First-principles data

According to r²SCAN, TiTaWRu in #99 has a unit cell volume (4 atoms) of 62.92 Å³ and a volume per atom of 15.73 Å³. At the HSE06 level, NaSe2F2 in #12 shows a unit cell volume (Z = 2) of 194.2 Å³. At the r²SCAN level, Ni6Mn5Fe in #12 (remark: doubtful: it relaxed to a cell whose proportions differ from the given one's by over 8%) shows a unit-cell volume of 297.1 Å³ and a number of formula units Z of 2. At the r²SCAN level, Ru2NbAl in #225 shows a unit cell volume (Z = 4) of 233.1 Å³ and a volume per atom of 14.57 Å³. According to r²SCAN, PbTaSe2 in #187 has a volume of the unit cell of 98.04 Å³ and a number of formula units Z of 1. At the MACE-MPA-0 (machine-learned potential) level, Ir3Fe3Pd in #63 shows a volume of the conventional unit cell of 386.5 Å³, a number of atoms in the cell of 28 and a volume per atom of 13.81 Å³. At the r²SCAN level, CoPdNi2Si8 in #8 shows a cell volume of 323.2 Å³ and a number of atoms in the cell of 24. According to r2SCANh, La3BiSe6 in #58 has a unit-cell volume (40 atoms) of 1134 Å³. According to SevenNet-0 (machine-learned potential), La6GeBi2 in #38 (remark: doubtful) has a unit cell volume of 603.8 Å³, a number of atoms in the cell of 18 and a volume per atom of 33.55 Å³. According to PBEsol, ScTaB4 in P6/mmm has a unit cell volume of 55.72 Å³ and a number of atoms in the cell of 6. At the PET-OMAD-S (machine-learned potential) level, MgZr2In in #123 shows a unit cell volume (Z = 1) of 84.08 Å³. At the r²SCAN level, Ca3Ag2Ge in #164 shows a volume of the unit cell of 291.5 Å³ and a number of formula units Z of 2. At the PBEsol level, RhTaO4 in #109 shows a conventional cell volume (Z = 4) of 267.0 Å³. At the PBEsol level, InBN2 in #115 shows a cell volume V (Z = 1) of 39.65 Å³. According to r²SCAN, PtAu3 in #139 has a cell volume (8 atoms) of 135.3 Å³. According to r²SCAN, CuNiO2 in Pmmm (remark: doubtful) has a conventional cell volume (Z = 1) of 36.56 Å³. According to PET-OMat-S (machine-learned potential), TiMoSi2C4 in #156 has a unit cell volume of 188.2 Å³ and a number of atoms in the cell of 16. According to HSEsol, CsPbBr3 in #166 has a unit cell volume (hexagonal axes, 30 atoms) of 1234 Å³ and a volume per atom of 41.15 Å³. At the r²SCAN level, CoIn8 in P4/nbm shows a unit-cell volume of 448.7 Å³ and a number of atoms in the cell of 18. At the r2SCAN+U level, KU2O6 in #225 shows a unit-cell volume of 605.5 Å³ and a number of atoms in the cell of 36. At the r²SCAN level, ZrPt8 in #139 shows a unit cell volume (18 atoms) of 283.0 Å³. According to HSE06, KCdBiBr6 in P312 has a unit cell volume of 338.2 Å³ and a number of atoms in the cell of 9. According to PBEsol, AgNiO2 in #12 has a volume of the conventional unit cell of 84.69 Å³ and a number of formula units Z of 2. At the r²SCAN level, CaLa2SiN in P4/mmm shows a unit-cell volume of 120.7 Å³, a number of formula units Z of 1 and a volume per atom of 24.14 Å³. According to MACE-MPA-0 (machine-learned potential), HfCo2Al in #123 has a unit cell volume of 217.7 Å³ and a number of formula units Z of 4. At the PBE+U level, Ca3YCr4O12 in #6 shows a volume of the conventional unit cell (Z = 1) of 220.6 Å³. According to MACE-MPA-0 (machine-learned potential), AgAu2CuIn2 in P3m1 has a unit-cell volume (Z = 1) of 111.6 Å³. At the r²SCAN level, CaNb2O6 in #12 shows a unit cell volume of 248.0 Å³ and a number of formula units Z of 2. According to r²SCAN, Ca2MgS3 in #164 has a cell volume of 127.3 Å³ and a number of atoms in the cell of 6. At the PBEsol level, V2Ru3 in #139 shows a cell volume (Z = 2) of 133.5 Å³. At the r²SCAN level, SrGeTeS6 in #149 shows a unit cell volume (9 atoms) of 224.6 Å³. At the MACE-MPA-0 (machine-learned potential) level, BeSe in #225 shows a volume of the conventional unit cell (Z = 4) of 114.8 Å³.